First-principles data

Q: What does r²SCAN give for Mo2Ga2C in P63/mmc?
A: The average linear thermal expansivity at T = 300 K is 7.7 ppm/°C, the mean CLTE, 300 K to 1000 K is 8.5 ppm/°C, the coefficient of thermal expansion at 300 K in the full quasiharmonic approximation is 8.0 ppm/°C, the mode-averaged Grüneisen parameter ⟨γ⟩ at T = 300 K is 1.46, the thermal pressure coefficient γ$_V$ at 300 K is 3.6 MPa/K and the zero-point lattice expansion ΔV/V is 0.46 % of volume.